Calculated properties

rhombohedral Y2(CN2)3 (yttrium carbodiimide) (R-3c, #167) was studied in r2SCAN, where its heat of formation equals -0.93 eV/atom.

tetragonal calcium scandium magnesium oxide Ca2ScMgO (P4/mmm, #123) was studied in r2SCAN, where its heat of formation equals -1.23 eV/atom.

Within r²SCAN+U, monoclinic rubidium lithium neptunium chloride Rb2LiNpCl6 (C2/m, #12) is found to have a heat of formation of -2.29 eV/atom.

Within r2SCAN, cubic Sr8Hf3Ge5O24 (Pm-3m, #221) is found to have a heat of formation of -2.92 eV/atom.

Within BLYP, wurtz-stannite AgCd2GaSe4 (remark: doubtful: it includes the strain energy of another functional's geometry) is found to have a heat of formation of -0.56 eV/atom.

Within HSE06, tetragonal niobium silicide Nb2Si (I4/mcm, #140) is found to have a heat of formation of -0.70 eV/atom.

Within r2SCAN, Mn4RhS8 (C2/m) is found to have a heat of formation of -0.80 eV/atom.

Within LDA, Ti2PtSe6 (C2/m) (remark: doubtful: it includes the strain energy of another functional's geometry) is found to have a heat of formation of -0.82 eV/atom.

Within r2SCAN, Ba2CN2Br2 (C2/m) is found to have a heat of formation of -1.75 eV/atom.

trigonal rubidium indium thorium bromide RbInThBr6 (P-31c, #163) was studied in r²SCAN+rVV10, where its heat of formation equals -1.68 eV/atom.

Within r²SCAN+rVV10, AgSn2Sb3 (Cc) is found to have a heat of formation of 0.06 eV/atom.

tetragonal intermetallic Pd2AuCu (P4/mmm, #123) was studied in TPSS (remark: doubtful: it includes the strain energy of another functional's geometry), where its heat of formation equals -0.08 eV/atom.